r²SCAN run on K₄Na₂Si₆O₁₅ in C2/c finished: depth of the hole polaron level = 2.73 eV, self-trapping energy E_ST of a hole = 1.209 eV
r²SCAN run on Cu₄Mo₅O₁₇ in P1̄ finished: depth of the hole polaron level = 0.17 eV, self-trapping energy E_ST of a hole = 0.03 eV
r²SCAN run on K₂Zn₂O₃ in P2₁/c finished: depth of the hole polaron level = 0.81 eV, self-trapping energy E_ST of a hole = 0.166 eV
r²SCAN run on MgGa₂SiN₄ in I4̄2m finished: depth of the hole polaron level = 0.70 eV, self-trapping energy E_ST of a hole = 0.11 eV